DFT results

With vdW-DF3-opt1, we obtain for Ta<sub>10</sub>VCr [C2/m, No. 12] a volume of the conventional unit cell of 403.1 Å³ and a number of formula units Z of 2.
Calculations on NiZrTe<sub>5</sub> [Cmcm, No. 63] with r2SCAN+rVV10 yield a volume of the conventional unit cell (Z = 4) of 761.6 Å³.
With DFT-PBEsol, we obtain for Al4Nb7Mo [I4/mmm] a volume of the conventional unit cell (24 atoms) of 399.1 Å³ and a volume per atom of 16.63 Å³.
With DFT (r2SCAN), we obtain for Ba<sub>2</sub>P<sub>2</sub>O<sub>7</sub> [C2/c, No. 15] a volume of the conventional unit cell (Z = 4) of 674.5 Å³.
With MS-PBEl, we obtain for Zr<sub>2</sub>MoAu [P4/mmm, No. 123] a volume of the conventional unit cell (4 atoms) of 76.27 Å³ and a volume per atom of 19.07 Å³.
Calculations on CoSc<sub>2</sub>ZrO<sub>6</sub> [Ibca, No. 73] with r2SCAN+U yield a volume of the conventional unit cell (Z = 8) of 952.8 Å³ and a volume per atom of 11.91 Å³.
With BEEF-vdW, we obtain for Sc2BiTe [R-3m] a volume of the conventional unit cell (hexagonal axes) of 323.7 Å³, a number of formula units Z of 3 and a volume per atom of 26.98 Å³.
Calculations on BaIn<sub>2</sub> [Imma, No. 74] with DFT (LDA) yield a volume of the conventional unit cell of 361.6 Å³, a number of formula units Z of 4 and a volume per atom of 30.14 Å³.
Calculations on Ga<sub>4</sub>NP<sub>2</sub>As [Pmm2, No. 25] with GFN1-xTB (tight binding) yield a volume of the conventional unit cell (Z = 1) of 161.6 Å³.
Calculations on InScO<sub>3</sub> [R3c, No. 161] with DFT-PBEsol yield a volume of the conventional unit cell (hexagonal axes) of 364.3 Å³ and a number of formula units Z of 6.
With DFT (r2SCAN), we obtain for NbNiCd [F-43m, No. 216] a volume of the conventional unit cell of 210.8 Å³ and a number of formula units Z of 4.
With r2SCAN+D3(BJ), we obtain for GaS [P-6m2, No. 187] a volume of the conventional unit cell (8 atoms) of 173.1 Å³.
With PET-OMat-S (machine-learned potential), we obtain for CoF<sub>2</sub> [P4<sub>2</sub>/mnm, No. 136] a volume of the conventional unit cell (Z = 2) of 72.68 Å³.
With PET-MAD-S 1.6 (machine-learned potential), we obtain for Ag<sub>2</sub>CdI<sub>4</sub> [I-42m, No. 121] a volume of the conventional unit cell of 534.9 Å³ and a number of atoms in the cell of 14.
With r2SCAN+D3(BJ)-ATM, we obtain for rhombohedral LaBiSc2O6 [R3, no. 146] a volume of the conventional unit cell (hexagonal axes, Z = 3) of 402.6 Å³ and a volume per atom of 13.42 Å³.
With SevenNet-0 (machine-learned potential), we obtain for CoPd<sub>3</sub>Ge<sub>2</sub>Si<sub>2</sub> [Pm, No. 6] a volume of the conventional unit cell of 120.1 Å³ and a number of atoms in the cell of 8.